DFT results

Calculations on Ca₃Si₄P₆ [No. 11] with DFT-r2SCAN yield a hole mass along the b-axis of 0.39 mₑ, a hole effective mass along [101̄] of 0.96 mₑ and a hole effective mass mh* at 22° to the [101] axis of 1.5 mₑ.
Calculations on FeCu₃S₄ [No. 215] with DFT-HSE06 yield an average volume per atom of 19.8 Å^3/atom.
With r2SCAN with spin–orbit coupling, we obtain for langasite-type BNGS an energy separation of the spin-split valence bands of 0.00 meV and a CB spin splitting of 0.00 meV.
With DFT-r2SCAN, we obtain for Cs₃N₄H₁₂F₃ [No. 220] a maximum thickness-shear-mode (TSM) coupling coefficient k² of 0.4 %, a largest thin-film piezoelectric coefficient e31,f of 0.06 C/m2 and an energy-harvesting figure of merit FOM_max of 0.06 GPa.